Compound	Space group	System	Functional	Result
MgZnBiSbN4	Pc	biaxial ε_∥ = +1%, (001) plane	r2SCAN meta-GGA	unit cell dimension a 5.628 angstrom; unit-cell edge length b 5.897 angstrom; unit-cell edge length c 9.122 angstrom; ρ 6.638 g cm⁻³; average nearest-neighbor distance 2.062 angstrom; minimum first-shell distance around Sb 1.992 angstrom
Ni5Ge	Cmmm	-	r2SCAN meta-GGA	interband part of Im ε(ω) at a photon energy of 3 eV 9.7; interband part of Im ε(ω) at a photon energy of 5 eV 7.4
Cs2TaNiSe4	C2/c	-	r2SCAN+rVV10	magnetization M 0.1 μB per atom
GaPOS3	P1	neutral gallium vacancy, 36-atom supercell	r2SCAN+rVV10	computed HOMO-LUMO gap 0.787 eV